Simulation summary

intermetallic Y3AgAu2 (#123) was studied in r²SCAN, where its principal component of the electric field gradient at the silver site equals 1.79 ×10²¹ V/m² and its η of the EFG at Ag equals 0.00.
IrPt2Sb6 (iridium platinum antimonide) (#162) was studied in r²SCAN, where its density of states at the Fermi level equals 0.32 per eV per atom.
SrAlTaO5 (strontium aluminum tantalum oxide) (#15) (for T = 600 K) was studied in r²SCAN, where its third- to second-order force ratio F_3/F_2 in percent at classical thermal displacements equals 21, its four-phonon scattering as a percentage of all scattering of heat-carrying phonons equals 18 and its wave-like tunneling share of κ_L in percent equals 25.
Within r²SCAN, CaLaMgTaO6 (#7) is found to have a bulk modulus K of 154 GPa.